Calculated properties

formula; space group; theory; result
Ca2La3Ge3; P63/mcm, no. 193; r2SCAN; "current spin polarisation (positive for majority spin) 36 %; ωp,min over all directions 1.16 eV; largest principal value of the plasma frequency tensor 1.35 eV; ρλ 120.5 10⁻¹⁶ Ω m²; (ρλ)_min (best transport axis) 117.9 10⁻¹⁶ Ω m²; resistivity times electron mean free path along the axis where the product is largest 121.8 10⁻¹⁶ Ω m²"
Zr2P3S; P4mm, no. 99; r²SCAN+rVV10; "current spin polarisation (positive for majority spin) 0.0 %; rms Fermi velocity 9.27 10⁵ m/s; ωp,min over all directions 1.14 eV; ρλ 20.2 10⁻¹⁶ Ω m²; (ρλ)_min (best transport axis) 13.9 10⁻¹⁶ Ω m²; resistivity times electron mean free path along the axis where the product is largest 252.4 10⁻¹⁶ Ω m²"
TaSn2; Fddd, no. 70; r2SCAN; "current spin polarisation (positive for majority spin) 0.0 %; ωp,min over all directions 3.17 eV; largest principal value of the plasma frequency tensor 3.90 eV; ρλ 19.2 10⁻¹⁶ Ω m²; (ρλ)_min (best transport axis) 15.5 10⁻¹⁶ Ω m²; resistivity times electron mean free path along the axis where the product is largest 24.4 10⁻¹⁶ Ω m²"
Lu3Ir; Pnma, no. 62; r2SCAN; "current spin polarisation (positive for majority spin) 0.0 %; ωp,min over all directions 2.07 eV; largest principal value of the plasma frequency tensor 2.28 eV; ρλ 29.1 10⁻¹⁶ Ω m²; (ρλ)_min (best transport axis) 26.9 10⁻¹⁶ Ω m²; resistivity times electron mean free path along the axis where the product is largest 31.4 10⁻¹⁶ Ω m²"